When sulfur on the mercury site in Rb2Hg3S4 (space group #72) (Wyckoff position 8g (0, 0.34, 0.25), chemical potential limit giving the lowest defect formation energy) is calculated with r2SCAN+rVV10 with HSE06 band edges (remark: further charges may be stable; From another starting structure this defect rearranged the whole cell, so a lower form exists, its energies are upper limits, and its levels may be wrong), the E_form (EF at midgap) is 0.89 eV.